{"formula": "monoclinic PdAsSe4", "sg": "#10", "xc": "r²SCAN+rVV10", "energy above hull [meV/atom]": 54, "cohesive energy [eV/atom]": 3.22, "states at Fermi level [per eV per atom]": 0.43, "unenhanced Sommerfeld coefficient [mJ/(mol K²)]": 6.06, "density [g/cm³]": 6.24}
{"formula": "rhombohedral Sn2Co3", "sg": "#166", "xc": "r2SCAN meta-GGA", "energy above hull [meV/atom]": 111, "cohesive energy [eV/atom]": 4.03, "states at Fermi level [per eV per atom]": 0.45, "unenhanced Sommerfeld coefficient [mJ/(mol K²)]": 5.35, "density [g/cm³]": 8.73, "formation energy with spin-orbit coupling [eV/atom]": 0.112, "measured": "Sn2Co3 (NiAs type, P63/mmc): formation enthalpy = -56.4 kJ/mol (298 K)"}
{"formula": "orthorhombic Sn2Pd2La3", "sg": "#57", "xc": "r2SCAN meta-GGA", "energy above hull [meV/atom]": 9, "cohesive energy [eV/atom]": 4.73, "states at Fermi level [per eV per atom]": 0.47, "unenhanced Sommerfeld coefficient [mJ/(mol K²)]": 7.77, "density [g/cm³]": 7.74, "formation energy with spin-orbit coupling [eV/atom]": -0.943}
{"formula": "monoclinic Rh2Ge3", "sg": "#12", "xc": "r2SCAN meta-GGA", "energy above hull [meV/atom]": 53, "cohesive energy [eV/atom]": 4.90, "states at Fermi level [per eV per atom]": 0.34, "unenhanced Sommerfeld coefficient [mJ/(mol K²)]": 4.00, "density [g/cm³]": 8.70}